DFT results

HSE06 hybrid DFT gives CaPbMo2O8 (space group I-4, #82) an energy at which optical absorption first reaches 10 per micrometre of 4.149 eV, a R(589 nm) of 14.60 %, a n at 589 nm of 2.236, a k at 589 nm of 0.000, a n at 193 nm of 2.195 and a k at 193 nm of 1.043.

rev-vdW-DF2 gives LuInS3 (space group Cmc21) (on the lattice of ScInS3) an energy at which optical absorption first reaches 10 per micrometre of 2.866 eV, a R(589 nm) of 25.74 %, a n at 589 nm of 3.058, a k at 589 nm of 0.077, a n at 193 nm of 2.263 and a k at 193 nm of 1.793.

mBJ gives CdTiO3 (space group Pnma, #62) (uniaxially strained by +1.6% along [001]) an energy at which optical absorption first reaches 10 per micrometre of 3.470 eV, a R(589 nm) of 17.37 %, a n at 589 nm of 2.429, a k at 589 nm of 0.000, a n at 193 nm of 1.799 and a k at 193 nm of 1.212.

r2SCAN meta-GGA predicts that Pd3ZnO6 (space group Cmmm, #65) (uniaxially strained by -1.5% along [010]) has an energy at which optical absorption first reaches 10 per micrometre of 1.504 eV, a R(589 nm) of 44.80 %, a n at 589 nm of 4.041, a k at 589 nm of 1.968, a n at 193 nm of 1.516 and a k at 193 nm of 1.594.

HSE06 hybrid DFT gives HgSnSeTe (space group P6_3mc, #186) an energy at which optical absorption first reaches 10 per micrometre of 1.672 eV, a R(589 nm) of 36.32 %, a n at 589 nm of 3.700, a k at 589 nm of 1.072, a n at 193 nm of 1.308 and a k at 193 nm of 2.074.

mTASK predicts that Na2CdBr4 (space group Cmmm, #65) (uniaxially strained by -2.25% along [001]) has an energy at which optical absorption first reaches 10 per micrometre of 5.942 eV, a R(589 nm) of 5.475 %, a n at 589 nm of 1.611, a k at 589 nm of 0.000, a n at 193 nm of 2.023 and a k at 193 nm of 0.305.

DFT (PBEsol) gives ordered Mg0.8Zn0.2S0.2Te0.6Se0.2 (space group P1, #1) an energy at which optical absorption first reaches 10 per micrometre of 3.143 eV, a R(589 nm) of 23.25 %, a n at 589 nm of 2.861, a k at 589 nm of 0.035, a n at 193 nm of 1.908 and a k at 193 nm of 2.259.

BEEF-vdW predicts that BiMoN3 (space group Ama2, #40) has an energy at which optical absorption first reaches 10 per micrometre of 1.400 eV, a R(589 nm) of 39.88 %, a n at 589 nm of 3.990, a k at 589 nm of 1.283, a n at 193 nm of 1.828 and a k at 193 nm of 2.160.

DFT (PBEsol) gives Cs2Sr4BiSbO10 (space group C2/m, #12) an energy at which optical absorption first reaches 10 per micrometre of 2.692 eV, a R(589 nm) of 15.33 %, a n at 589 nm of 2.286, a k at 589 nm of 0.027, a n at 193 nm of 2.252 and a k at 193 nm of 0.831.

r²SCAN0 predicts that ordered Hf0.5Zr0.5S0.5Se1.5 (space group Pm, #6) has an energy at which optical absorption first reaches 10 per micrometre of 2.970 eV, a R(589 nm) of 26.91 %, a n at 589 nm of 3.156, a k at 589 nm of 0.000, a n at 193 nm of 2.743 and a k at 193 nm of 1.684.